## PtO₂ [#186]
r2SCAN+D4 results
volume of the unit cell: 70.86 Å³
number of formula units Z: 2
volume per atom: 11.81 Å³

## tulameenite (FePt₂Cu)
GGA-PBEsol results
remark: not the ground state
cell volume (Z = 1): 53.76 Å³

## Ti₅TaSb₂ [#115]
r2SCAN meta-GGA results
volume of the unit cell: 141.6 Å³
number of atoms in the cell: 8
volume per atom: 17.70 Å³

## V2WSe3S3 [P63cm]
r2SCAN+rVV10 results
conventional cell volume: 344.2 Å³
number of atoms in the cell: 18
volume per atom: 19.12 Å³

## BaPd₂P₂ [#123]
GGA-PBE results
unit cell volume: 105.2 Å³
number of atoms in the cell: 5

## LiMnTiO4 [Imma]
r2SCAN+U results
unit-cell volume (Z = 4): 297.1 Å³
volume per atom: 10.61 Å³

## BeZn₂Te₃ [#44]
optB88-vdW results
unit-cell volume (Z = 2): 323.6 Å³

## Co₆InO₈ [#139]
PBE+U results
conventional cell volume (30 atoms): 412.8 Å³